Calculated properties

crystal, symmetry, theory, remark, result
copper aluminate, I4_1/amd, r²SCAN+U, -, net moment 0.00 μB per formula unit
SrCoAsH, P4/nmm, r2SCAN meta-GGA, the magnetic order is undecided, total magnetic moment 0.6 μB/formula unit
ZrGe, Fm-3m, DFT (PBE), -, net magnetic moment 0.00 μB/formula unit
Pt4Co5, I4/mmm, r2SCAN meta-GGA, -, magnetic moment 11.55 μB/formula unit
RhLi2P2, Cmce, r2SCAN meta-GGA, -, magnetic moment 0.00 μB/formula unit
Sn3YLiTe5, R3m, HSE06+D3, -, net magnetic moment 0.00 μB per formula unit
TiLa2CaO6, P2_1/c, DFT (PBE), -, net magnetic moment 0.00 μB/formula unit
Gd2AsN, P4/mmm, TASK, another spin order may be lower, total spin moment 14.0 μB per formula unit
RhCo2Ni8, C2/m, DFT (PBEsol), -, net moment per formula unit 9.25 μB
CaPbMn2F8, Cmmm, r²SCAN+U, -, total spin moment per formula unit 0.00 μB
VFe2Cu, I-4m2, r2SCAN meta-GGA, doubtful; another spin order may be lower, net magnetic moment per formula unit 3.02 μB
Mn6BGe2, P-62m, DFT-LDA, -, net magnetic moment 14.48 μB per formula unit
L12 PtNi3, Pm-3m, r2SCAN meta-GGA, -, net magnetic moment per formula unit 2.82 μB
Mn2PF, R-3m, DFT (PBEsol), not the ground state, magnetic moment 7.09 μB/formula unit
Pb3NiHo5, P6_3/mcm, DFT (PBEsol), 4f moments left out, total magnetic moment 0.00 μB per formula unit
V2CuS4, Fd-3m, revTPSS, in its own antiferromagnetic order, magnetic moment 0.00 μB/formula unit